With r²SCAN, we obtain for TlCuGaF$_6$ (thallium copper gallium fluoride) [C2, #5] an average volume per atom of 16.1 Å^3/atom.
With r2SCAN+rVV10, we obtain for HP-SnPtLa a crystallographic density D$_x$ of 10.63 g/cm3, a formation energy ΔE$_{cp}$ relative to the most competing phases of -77 meV atom⁻¹, a cohesive energy E$_c$ of 5.78 eV per atom and a D(E$_F$) of 0.26 per eV per atom.
Calculations on Te$_{\mathrm{i}}$ in LaSb$_3$Te$_6$ [P2$_1$/m, #11] (under the most favorable growth conditions for the defect) with r2SCAN+rVV10 with HSE06 band edges yield a formation energy ΔE$_f$ with the Fermi level at the center of the bandgap of 1.21 eV.
Calculations on free carriers (electrons) in Zn$_3$Ba$_2$As$_2$O$_2$ [I4/mmm, #139] with r2SCAN + spin-orbit coupling (remark: The undoped crystal's own electrons and holes change the coefficient by 10 μV/K or more up to 10¹⁸ per cm³ at 600 K and up to 10¹⁹ at 900 K, and the second set's often at heavier doping and lower temperature too. Those values hang on the gap, and on giving electrons and holes the same relaxation time. r2SCAN usually makes a gap too narrow. HSE06 gives these bands a gap of 0.96 eV) yield a thermopower at 600 K for a doping level of 1e+18 cm⁻³ of -459 μV K⁻¹, a thermopower at 600 K for a doping level of 1e+19 cm⁻³ of -277 μV K⁻¹ and a thermopower at 600 K for a doping level of 1e+20 cm⁻³ of -107 μV K⁻¹.
With r2SCAN+rVV10 with HSE06 band edges, we obtain for P-3m1 Ac2O3(01-11) on C2/m As2Te3(001) a valence band offset ΔE$_v$ (positive if lower in As$_2$Te$_3$) of -1.22 eV and a conduction band offset ΔE$_c$ (positive if lower in As$_2$Te$_3$) of 3.00 eV.
With optB88-vdW, we obtain for La6FeCoSn2 [I4mm] (-1% uniaxial strain along [100]) a density of electronic states g(E) within roughly 0.2 eV on either side of the Fermi level of 0.678 states/eV per atom.
Calculations on Lu$_3$Ru$_2$Hg intermetallic [P4/mmm, #123] with r²SCAN yield a worst-axis ρ$_{0λ}$ of 11.0 ×10⁻¹⁶ Ω m².
With r²SCAN, we obtain for In$_{12}$Ga$_4$Rh$_2$O$_{15}$ (indium gallium rhodium oxide) [Pmn2$_1$, #31] an average volume per atom of 15.0 Å^3/atom.